Calculated properties

crystal & symmetry & functional & result \\
\hline
AlZn₄Cu & Fmmm & DFT (r2SCAN) & CIELAB lightness 90; a* -1; color parameter b* 0.00; metric chroma C*ab 1 \\
Hg3NpSe2Cl6 & C2/m & r2SCAN+rVV10 shifted to the HSE06 gap & static refractive index n(0) 2.15; high-frequency dielectric constant 4.62; n(589 nm) 2.25; long-wavelength refractive-index anisotropy 0.302; refractive-index anisotropy at 589 nm 0.358; Abbe value 16 \\